Calculated properties

r2SCAN+rVV10 predicts that PtAgBi6 (space group R-3, No. 148) has a formation energy of 0.02 eV/atom.

r2SCAN+rVV10 predicts that glassy SiAlOxNy (Si:Al = 60:40, O:N = 68:32) (remark: a learned potential made the glass) has a harmonic heat capacity (500 K) of 0.982 J/(g K) and a harmonic heat capacity (600 K) of 1.05 J/(g K).

r2SCAN predicts that BaBe2(BO3)F3 (space group P63, No. 173) has a nearest neighbours (B–O) of 1.37 Å, a nearest neighbours (Be–F) of 1.54 Å, a nearest neighbours (B–F) of 2.54 Å and a nearest neighbours (Ba–F) of 2.60 Å.

BEEF-vdW predicts that Ag2FeSnS4 (space group Fmm2, No. 42) has a largest spin moment on one atom of 3.232 μB.

r2SCAN predicts that TaMnP (space group P-62m) has a colour CIELAB (L*) of 79, a colour CIELAB (a*) of 0.00, a colour CIELAB (b*) of 2 and a colour CIELAB (C*) of 3.

r2SCAN predicts that Na3LiRu4O8 (space group C2/m, No. 12) has a density of 6.602 g/cm³, a mean distance to the nearest neighbour of 2.056 Å, a lattice constant a of 10.28 Å, a lattice constant b of 5.596 Å, a lattice constant c of 7.370 Å and a β of the conventional cell of 133.8 °.

PBEsol+DMFT at 600 K predicts that CuCr2S4 (space group Fd-3m) (double counting: following, bands: pbesol, kelvin: 600) has a magnetic ions' share of the states at the poorer edge of the gap by DMFT, taken as 0 if there is no gap or a wide band sets it of 0.00 %.

r2SCAN gives NiAu2Zn2 (space group C2/m) a nearest neighbours (Ni–Zn) of 2.61 Å and a nearest neighbours (Au–Zn) of 2.62 Å.

r2SCAN+SOC predicts that the (100) surface of tantalum phosphide (TaP) (space group I41md, No. 109) (6.6 Å film) has a work function of 4.95 eV.

r2SCAN gives Ho6Pd2In (space group Immm, No. 71) a volume of 26.1 Å³/atom.

PET-OMAD-S (machine-learned potential) predicts that BeAg2GeTe3Se (space group P1) (-1.5% biaxial strain in the (001) plane) has an energy relative to the unstrained cell of 1.963 meV/atom and a mean in-plane stress, positive in tension of -0.807 GPa.

r2SCAN gives Y6Pt5Au (space group Cmmm, No. 65) a volume of 21.4 Å³/atom.

PBEsol gives ErBiW2O9 (space group Pnma, No. 62) a formation energy of -2.38 eV/atom.

r2SCAN+rVV10 gives the In(101)–HfO2(101) (tetragonal zirconia structure) interface (remark: this method failed a lab check: a work of adhesion's change between two substrates) a work of separation of 0.540 J/m², a work of adhesion (at most twice the metal's surface energy) of 0.537 J/m² and a contact angle of 87.7 degrees.

HSE06 predicts that Zr on Ba's site in tetragonal BaTiO3 (space group P4mm) (remark: further charges may be stable; By its imaginary polar vibration the perfect crystal would distort at 0 K, and these numbers are for the undistorted form) has a transition level above valence band (+2/+1) of 3.26 eV and a transition level below conduction band (+2/+1) of 0.09 eV.

r2SCAN gives YZr2Ti2 (space group P4/mbm, No. 127) a mean Bader charge (Y) of 1.28 e, a mean Bader charge (Zr) of -0.05 e and a mean Bader charge (Ti) of -0.60 e.

r2SCAN predicts that Ca3Zn2P4 (space group C2/m, No. 12) (at 300 K) has a frequency below which heat is carried in 100 nm grains (50%) of 79 cm-1 and a frequency below which heat is carried in 100 nm grains (90%) of 186 cm-1.

r2SCAN+rVV10 predicts that NaTl5Cl6 (space group C2/m, No. 12) has an electron density of states mass of 0.55 m_e, an effective density of conduction states at 300 K of 1e+19 per cm³, a distance to the next conduction band of 0.90 eV, a hole mass of 0.97 m_e, a hole density of states mass of 2.0 m_e and an effective density of valence states at 300 K of 7e+19 per cm³.

r2SCAN gives HfZr2Ir2In3 (space group Amm2, No. 38) a field gradient's asymmetry (Hf) of 0.28, a field gradient Vzz (Zr) of 10.6 ×10²¹ V/m² and a field gradient's asymmetry (Zr) of 0.28.

r2SCAN predicts that YCuGa2 (space group R-3m) has a resistivity times mean free path along worst axis of 17.0 ×10⁻¹⁶ Ω m².

r2SCAN+rVV10 predicts that BaSrPb2Br8 (space group Pmmm, No. 47) has a computed band gap of 2.98 eV.

Boltzmann equation in PET-MAD, on a structure that the potential relaxed and DFT didn't gives BaB4S7 (space group Pmn21) (temperature: 300) a mean lattice thermal conductivity at 300 K by the Boltzmann equation in a learned potential of 5.53 W/(m K), a lattice thermal conductivity in its best direction at 300 K by the Boltzmann equation in a learned potential of 6.35 W/(m K), a lattice thermal conductivity in its worst direction at 300 K by the Boltzmann equation in a learned potential of 4.28 W/(m K), a ratio of the best direction's lattice thermal conductivity to the worst's at 300 K by the Boltzmann equation in a learned potential of 1.48, a mean lattice thermal conductivity with one isotope of each element at 300 K by the Boltzmann equation in a learned potential of 5.63 W/(m K) and a mean width of the phonons, as a share of their frequency, at 300 K by the Boltzmann equation in a learned potential of 0.95 %.

r2SCAN+rVV10 gives K3Tb3PaS8 (space group R-3m, No. 166) an electron density of states mass of 0.50 m_e, an effective density of conduction states at 300 K of 9e+18 per cm³, a distance to the next conduction band of its spin of 0.14 eV, a distance to the conduction bottom of the other spin of 0.09 eV, a hole density of states mass of 10 m_e and an effective density of valence states at 300 K of 8e+20 per cm³.

MACE-MPA-0 (machine-learned potential) gives TiZr2N (space group Immm, No. 71) a volume of 17.2 Å³/atom.